formula & symmetry & system & method & remark & result \\
\hline
LiAg3Se2 & Pn-3m, #224 & - & r2SCAN+rVV10 & - & calculated energy gap 0.00 eV \\
Co5Pt3Ni6 & P3m1 & - & r2SCAN+rVV10 & doubtful: it includes the strain energy of another functional's geometry & formation energy per atom 0.05 eV per atom \\
SrFe(SeO4)2 & P-1 & - & r2SCAN+U & - & hydrostatic pressure coefficient of the energy gap -1.5 meV/GPa; calculated volumetric deformation potential of the energy gap 0.09 eV; calculated change in the smallest direct energy gap per unit volumetric strain 0.25 eV; slope of ln(magnetic moment) vs. ln(volume) 0.00; bulk modulus of elasticity 57.4 GPa \\
Ag7NbS6 & P1 & - & r2SCAN shifted to the HSE06 gap & - & n (λ = 589 nm, E at 21° to a) 3.25; refractive index at 589 nm in a direction 62° from the b axis 3.45; refractive index at 589 nm in a direction 29° from the b axis 3.52 \\
Co28Al & I-43m & - & r2SCAN with spin–orbit coupling & - & m_orb(Al) for M ∥ a -0.003 Bohr magnetons \\
cubic inverse perovskite Ba3SnN & - & - & optB88-vdW & - & V/N 34.4 Å³ per atom \\
Cu3WO6 & Pa-3 & - & r2SCAN & - & energy separation to the next valence band of the same spin 0.00 eV \\
TlZnB5O10 & Ibam, #72 & - & r2SCAN & - & magnetic moment per atom 0.00 μB/atom \\
AgMnI4 & I-4, #82 & - & HSE06 & - & calculated band gap in one spin channel 4.09 eV \\
LaYAu2Si2 & P-3m1, #164 & - & r2SCAN & - & g(E_F) 0.36 per eV per atom \\
C8H4K2O4 & P21/c, #14 & electron carriers & r2SCAN with spin–orbit coupling & The electrons are so heavy that they may hop rather than move in bands, which the calculation assumes & Seebeck coefficient α for a doping density of 1e+18/cm³ at 300 K -673 uV/K; Seebeck coefficient α for a doping density of 1e+19/cm³ at 300 K -475 uV/K; Seebeck coefficient α for a doping density of 1e+20/cm³ at 300 K -278 uV/K; Seebeck coefficient α for a doping density of 1e+21/cm³ at 300 K -101 uV/K \\
CsNa2BO3 & Pmmn & (010) surface, ending in Na over CsBO3 & r2SCAN & - & scalar surface stress ½ Tr f (positive if tensile) -0.3 N/m \\